Simulation summary

Au5Ga2Sn2 (C2/m); r2SCAN; ε″ (interband, 0.5 eV): 94; ε″ (interband, 0.75 eV): 76; ε″ (interband, 1 eV): 55; ε″ (interband, 1.25 eV): 44; ε″ (interband, 1.5 eV): 32; ε″ (interband, 2 eV): 18
Ba2Hg(BO3)2 (C2/c); r2SCAN; bulk modulus K: 27 GPa
Mg2(BO3)F (Pnma), Be_B defect; r2SCAN with HSE06 band edges; transition level ε(-/0) measured from the VBM: 1.86 eV; transition level ε(-/0) measured down from the CBM: 4.68 eV
Ni2V4O9 (Cc); HSE06; volume per atom: 9.8 A^3/atom
V2IrPd3 (Pmm2); r2SCAN; electronic DOS at the Fermi energy: 0.73 per eV per atom
Mg14FeCrO16 (Pmmm); r2SCAN+U; electron mass parallel to the b-axis: 15 mₑ; electron effective mass along a: 38 mₑ
V4Mn3Ir (Pmmm); r2SCAN; ratio of absorption cross-section to particle volume for a small sphere suspended in water at wavelengths of 400 to 700 nm: 12 μm²/μm³; ratio of absorption cross-section to particle volume for a small sphere suspended in water at wavelengths of 700 to 1350 nm: 5.1 μm²/μm³
AgAuInAlTe4 (I-4); HSE06+D3; computed electronic band gap: 1.22 eV
BaZnSn (P6_3/mmc), Al_Zn defect, 1 in 8; HSE06; density of states within about 0.4 eV of the Fermi energy: 0.306 states/eV per atom
RaMg(CO3)2 (R-3m); r2SCAN; C 2p orbital occupancy per atom: 1.4; occupied C 2p band center relative to the valence band maximum: -6.26 eV; O 2p orbital occupancy per atom: 4.9; occupied O 2p band center relative to the valence band maximum: -3.45 eV
CePaSi2O8 (I-4m2); r2SCAN; valence-band effective DOS at 300 K: 1.7e+21 cm⁻³
MgCd2S2Se (Imm2); HSE06; computed max. energy gap near EF: 2.387 eV; computed HOMO-LUMO gap: 2.387 eV
glassy SiOxNy (N/(N+O) = 0.52); r2SCAN+rVV10 (remark: a learned potential made the glass); electronic dielectric constant: 3.15; static dielectric constant: 6.29
rock-salt magnesium oxide, vacancy-mediated Ga diffusion on the Mg sublattice, q = -1; r2SCAN (remark: this method missed its lab check); migration energy barrier for 3D percolation: 2.05 eV
La4Pd (I4/m); r2SCAN; La 5d projected DOS at the Fermi level (states/eV per La atom): 0.95; La 4f projected DOS at the Fermi level (states/eV per La atom): 0.098; Pd 4d projected DOS at the Fermi level (states/eV per Pd atom): 0.29
glassy Ge19In11Sb25Se45; r2SCAN+rVV10 (remark: a learned potential made the glass); mass density: 5.353 g/cc; Young's modulus: 30.054 GPa; mean coordination: 3.103; average bond length d_avg: 2.645 Å; energy of formation ΔEf: -0.196 eV atom⁻¹